Experimentally, unstrained Ni (fcc, Fm-3m) has a saturation moment per atom of 0.6 μB. Within r²SCAN, hcp Ni in P6$_{3}$/mmc (+1.5% uniaxial strain along [0001]) is found to have a net magnetic moment of 0.70 μB per atom.
Within HSE06, AuBe$_{4}$Cu$_{9}$Si$_{4}$B$_{2}$S$_{20}$ in I-4 is found to have a calculated band gap of 2.95 eV.
Measurements on Ag2S (α, monoclinic, P21/c) find a Debye temperature of 70 K. Within HSE06, Ag2S in Cmcm (remark: doubtful: it relaxed to a cell whose proportions differ from the given one's by over 8%) is found to have an elastic Debye temperature of 139.9 K.
Within derived from r2SCAN and from the RPA on formation and cohesion (on r2SCAN's orbitals), LaSrTe$_{2}$ in R-3m is found to have an excess of the RPA's formation energy over the functional's of 0.106 eV per atom.
K2Co2Si2O7(O2) in P-1 was studied in r²SCAN, where its formation energy equals -1.95 eV per atom.
Cd$_{2}$BeS$_{2}$Se in Imm2 was studied in GGA-PBEsol, where its transverse speed of sound in a polycrystal equals 2.233 km/s and its elastic Debye temperature equals 267.0 K.
Within r²SCAN, Ga$_{4}$ZnBa$_{3}$ in Pmmn is found to have an absorption of a small sphere in water (400 to 700 nm) of 16 μm²/μm³ and an absorption of a small sphere in water (700 to 1350 nm) of 4.8 μm²/μm³.
Within r2SCAN with HSE06 band edges, antisite Zn on the Ga sublattice in Ga$_{2}$ZnS$_{4}$ in P-42m (remark: further charges may be stable) is found to have a unpaired electrons (charge 0) of 1 and a unpaired electrons (charge -1) of 0.00.
Within r²SCAN, a-SiO$_{2}$/largely crystalline HfO$_{2}$ with a mixed TlO_x–ScO_x layer (75% Tl, 25% Sc) (remark: a learned potential made the glass) is found to have a threshold shift of -1.043 V, an added thickness of 2.552 Å and an energy per cation from its crystalline oxide of -0.463 eV.
Within r2SCAN+rVV10, Ag$_{4}$Ba$_{2}$GeSb$_{3}$ in P-4m2 is found to have a mean interband ε2 from 800 to 2500 nm of 21.
Within r2SCAN+rVV10, C14 Al$_{2}$Hf is found to have a net magnetic moment of 0.00 μB per atom.
HfCeNa$_{2}$Se$_{4}$ in P2/m was studied in r2SCAN+rVV10, where its sizes of spin moments (with spin-orbit coupling, Ce) equals 1.04 μB.
Within r²SCAN, GaSb$_{4}$P$_{2}$As$_{3}$ in I-4m2 is found to have a lowest optical phonon at the zone centre (negative if imaginary) of -37.83 cm⁻¹.
PtSi$_{3}$As$_{2}$ in P1 was studied in r2SCAN with spin–orbit coupling (remark: The undoped crystal's own electrons and holes change the coefficient by 10 μV/K or more up to 10¹⁸ per cm³ at 600 K and up to 10¹⁹ at 900 K, and the second set's often at heavier doping and lower temperature too. Those values, of which some even have their sign reversed, hang on the gap, and on giving electrons and holes the same relaxation time. r2SCAN usually makes a gap too narrow. HSE06 gives these bands a gap of 0.76 eV), where its undoped conductivity over relaxation time (third, 300 K) equals 3.2e-05 ×10¹⁸ per Ω m s, its undoped conductivity over relaxation time (third, 600 K) equals 0.025 ×10¹⁸ per Ω m s and its undoped conductivity over relaxation time (third, 900 K) equals 0.38 ×10¹⁸ per Ω m s.
LiCo5S8 in F-43m was studied in HSE06, where its calculated gap of one spin equals 1.99 eV.
Within r²SCAN, HfCaLi$_{2}$F$_{8}$ in I-4 is found to have a r2SCAN gap without the coupling of 7.81 eV.
AuRhFe$_{2}$ in I4/mmm was studied in r²SCAN, where its volume equals 14.0 Å³ per atom.
Within M06-SX, ordered Rb$_{0.5}$K$_{0.5}$ZnSb in P-3m1 is found to have a calculated smallest direct gap of 1.180 eV.
Within r2SCAN+U, TiNbF6 in I4/mmm is found to have a shear modulus of 32.8 GPa, a Young's modulus of 88.3 GPa, a Poisson ratio of 0.34, a density of 3.19 g/cm³, a hydrostatic bulk modulus of 94.1 GPa and a universal anisotropy index of 18.
WSn$_{7}$O$_{16}$ in R-3 was studied in r²SCAN, where its density equals 7.93 g/cm³, its energy above competing phases equals 150 meV/atom, its cohesive energy equals 4.94 eV/atom and its states at Fermi level equals 0.11 per eV per atom.
Fd-3m YRh2(100) on Pm-3m LiTl(100) was studied in r2SCAN+rVV10, where its work of separation equals 2.42 J/m², its shortest distance across equals 2.69 Å and its contact potential equals 0.479 eV.
A Na dopant on a Ba site in SnBa$_{2}$ in Pnma (site 4c at 0.15 0.25 0.58, in the growth that favours it most) was studied in r2SCAN with HSE06 band edges, where its formation energy with Fermi level at valence band top (charge 0) equals 0.37 eV and its formation energy with Fermi level at valence band top (charge -1) equals 0.38 eV.
Ag$_{3}$Zn in Pm-3m was studied in LDA, where its density of states within about 0.2 eV of the Fermi level equals 0.266 states/eV per atom and its mean Fermi velocity equals 12.25 10⁵ m/s.
Within r²SCAN, GaScF$_{6}$ in Fm-3m is found to have an energy above hull of 6 meV/atom, a cohesive energy of 5.10 eV/atom and a density of 3.21 g/cm³.